DFT results

Within LDA, wurtzite MgS in P6₃mc, hexagonal is found to have a volume of the unit cell of 87.38 Å³ and a number of atoms in the cell of 4.
tetragonal Ti₃Zn₂Ga in P4/mmm, tetragonal was studied in PBEsol, where its unit cell volume (Z = 1) equals 89.42 Å³ and its volume per atom equals 14.90 Å³.